DFT results

DFT (r2SCAN) predicts that Ag3 Ge1 In1 O5 in P1̄ has a cell volume (Z = 2) of 271.8 Å³.
DFT (PBEsol) predicts that InSc3N4 in P-6m2 has a unit cell volume of 108.4 Å³ and a number of formula units Z of 1.
r2SCAN+rVV10 predicts that Ac1 Rb1 Se4 Si1 in P2₁/m has a unit cell volume of 429.7 Å³, a number of atoms in the cell of 14 and a volume per atom of 30.69 Å³.
DFT (r2SCAN) predicts that Li3Cu12Si4 in I-43d has a unit cell volume (76 atoms) of 890.7 Å³.